Calculated properties

Zn3N2 (space group I4/mmm) by DFT-PBEsol => volume of the unit cell 115.2 Å³, number of atoms in the cell 10
Mg3W2Mo3N10 (space group R3m) by DFT (r2SCAN) => unit-cell volume (hexagonal axes, Z = 3) 518.4 Å³, volume per atom 9.600 Å³
SrCu2Ga (space group R-3m) by PET-OMat-S (machine-learned potential) => cell volume (hexagonal axes) 254.3 Å³, number of formula units Z 3
K2TlPO4 (space group Imm2) by hybrid DFT (HSE06) => unit cell volume (16 atoms) 284.0 Å³
ScZrRh2 (space group Fm-3m) by hybrid DFT (HSE06) => cell volume V (Z = 4) 272.6 Å³, volume per atom 17.04 Å³
TiTa4W5 (space group P4/mmm) by EAM (force field) => cell volume 167.5 Å³, number of formula units Z 1
ordered CuMnAs0.5Sb0.5 (space group P4mm) by DFT-PBEsol => volume of the unit cell (6 atoms) 89.68 Å³
AsCrF6 (space group R-3) by PET-OMat-S (machine-learned potential) => volume of the conventional unit cell (hexagonal axes) 350.8 Å³, number of atoms in the cell 24
SrPt4As6 (space group C2/c) by MACE-MPA-0 (machine-learned potential) => unit cell volume 894.9 Å³, number of atoms in the cell 44
ZrNbCN (space group P4/mmm) by PET-OMAD-S (machine-learned potential) => unit-cell volume 45.76 Å³, number of atoms in the cell 4
YGeNO2 (space group Imma) by DFT-PBEsol => unit cell volume (Z = 4) 214.5 Å³
Al2B3P4As (space group R3m) by hybrid DFT (HSE06) => unit cell volume (hexagonal axes) 460.5 Å³, number of atoms in the cell 30
AuTiTe4 (space group P2_1/m) by r²SCAN+D4 => cell volume V (Z = 2) 326.9 Å³, volume per atom 27.24 Å³
Ti3O (space group R-3c) by GFN1-xTB (tight binding) => conventional cell volume (hexagonal axes, Z = 6) 336.0 Å³, volume per atom 14.00 Å³
La7Ni3 (space group P6_3mc) by DFT (r2SCAN) => unit-cell volume (20 atoms) 568.6 Å³
MgSn2Zn3S3Se3 (space group P31m) by DFT-PBE => unit-cell volume 312.9 Å³, number of formula units Z 1
MgAl4As4Te (space group P21) by DFT (r2SCAN) => volume of the unit cell 493.6 Å³, number of atoms in the cell 20
CrRh6Zn5 (space group Cmmm) by DFT (r2SCAN) => cell volume V 319.7 Å³, number of atoms in the cell 24
LaCu2P2 (space group P-3m1) by PET-OMAD-S (machine-learned potential) => cell volume (Z = 1) 88.18 Å³, volume per atom 17.64 Å³
SbB4N5 (space group I-4) by DFT (r2SCAN) => cell volume (20 atoms) 154.3 Å³
CoMn(BO3)2 (space group R-3) by r²SCAN+U => unit-cell volume (hexagonal axes) 261.3 Å³, number of formula units Z 3
BaSr5Ti4O14 (space group Cmmm) by SevenNet-0 (machine-learned potential) => unit cell volume 647.0 Å³, number of formula units Z 2
HfTaGe (space group P4/nmm) by DFT-PBEsol => conventional cell volume (6 atoms) 107.3 Å³, volume per atom 17.89 Å³
CuCoAl2 (space group Fm-3m) by DFT-PBE => unit cell volume 198.5 Å³, number of formula units Z 4